Calculated properties

formula	symmetry	case	functional	remark	result
RuNi₄Al₅ (110) surface	P4/mmm	slab thickness = 4.1 Å	GAM	-	work function 4.63 eV
NbCr₃C₂N₂	C2/m	-	PET-OMat-S (machine-learned potential)	without LO-TO splitting	highest zone-center phonon 681 cm-1
Mg₇SiN₆	Ibam	-	hybrid DFT (HSE06)	-	volume 11.3 Å³/atom
Zr₄BeN₂	Cmcm	neutral N vacancy, N-rich chemical potentials	DFT (r2SCAN)	-	formation energy 4.53 eV
Rb2GdScS4	P-3m1	-	r2SCAN+rVV10	-	hole mass (in the ab plane) 0.75 m_e; hole mass (along c) 25 m_e
stannite CuZn₂GaSe₄	I4̄2m	-	hybrid DFT (HSE06)	-	computed smallest direct gap 1.764 eV
Mg3Ir on amorphous ZrO2	-	-	r2SCAN with HSE06 band edges	a learned potential made the glass; doubtful	hole barrier 4.35 eV
Zr₃C	R3̄c	-	DFT (r2SCAN)	-	density 6.22 g/cm³; energy above competing phases 105 meV/atom; cohesive energy 6.62 eV/atom; states at Fermi level 0.79 per eV per atom